Simulation summary

* NaH (space group P63/mmc): HSE06+BSE binding energy of the lowest direct exciton 0.934 eV, refractive index at 589 nm with excitons 2.115; vs experiment: NaH (B1, Fm-3m): refractive index = 1.47 (at 589 nm)
* KHCl2 (space group R-3m): HSE06+BSE binding energy of the lowest direct exciton 1.465 eV, energy of the lowest bright exciton 5.149 eV, refractive index at 589 nm with excitons 1.647
* wurtzite beryllium sulfide: HSE06+BSE binding energy of the lowest direct exciton 0.412 eV, refractive index at 589 nm with excitons 2.489
* NaLiSO4 (space group I-4): HSE06+BSE binding energy of the lowest direct exciton 1.923 eV, refractive index at 589 nm with excitons 1.531; vs experiment: NaLiSO4 (trigonal 3m, P31c): refractive index = 1.49 (in the basal plane)
* Rb2SnH5F (space group #107): HSE06+BSE binding energy of the lowest direct exciton 0.866 eV
* LaO2 (space group #38): HSE06+BSE (remark: doubtful) binding energy of the lowest direct exciton 1.643 eV, energy of the lowest bright exciton 3.202 eV, refractive index at 589 nm with excitons 2.022
* SrMg2P2O8 (space group R-3), on the lattice of BaMg2P2O8: HSE06+BSE binding energy of the lowest direct exciton 0.838 eV, refractive index at 589 nm with excitons 1.700
* CaLa2TiO6 (space group #146), at the lattice parameters of CaLa2HfO6: HSE06+BSE (remark: doubtful) binding energy of the lowest direct exciton 1.008 eV, energy of the lowest bright exciton 4.365 eV, refractive index at 589 nm with excitons 2.193
* hafnium tungstate (HfW2O8) (space group #164): HSE06+BSE binding energy of the lowest direct exciton 1.368 eV, energy of the lowest bright exciton 4.068 eV, refractive index at 589 nm with excitons 1.984
* PbMn2F6 (space group #162): HSE06+BSE binding energy of the lowest direct exciton 1.334 eV, refractive index at 589 nm with excitons 1.657
* C4H6 (space group #12), (001) in-plane biaxial strain of -1.5%: HSE06+BSE binding energy of the lowest direct exciton 2.128 eV, energy of the lowest bright exciton 4.322 eV, refractive index at 589 nm with excitons 1.753
* BaN3Cl (space group #11): HSE06+BSE binding energy of the lowest direct exciton 2.501 eV, refractive index at 589 nm with excitons 1.926
* Sr2ZnO3 (space group #71): HSE06+BSE binding energy of the lowest direct exciton 0.495 eV, refractive index at 589 nm with excitons 2.135
* In2MoO6 (space group #121): HSE06+BSE binding energy of the lowest direct exciton 0.518 eV, energy of the lowest bright exciton 3.444 eV, refractive index at 589 nm with excitons 2.163
* niobium pentoxide (Nb2O5) (space group #12): HSE06+BSE binding energy of the lowest direct exciton 0.663 eV, energy of the lowest bright exciton 3.602 eV, refractive index at 589 nm with excitons 2.208; vs experiment: Nb2O5 (B, C2/c): refractive index = 2.64 (at 632.8 nm)
* silica (SiO2) (space group #182): G0W0+BSE binding energy of the lowest direct exciton 1.485 eV, refractive index at 589 nm with excitons 1.488; vs experiment: SiO2 (quartz): refractive index = 1.544 (at 589 nm, single tabulated index); SiO2 (α-quartz, P3121): exciton binding energy = 0.6 eV (single crystal, approximate, absorption edge minus first exciton peak)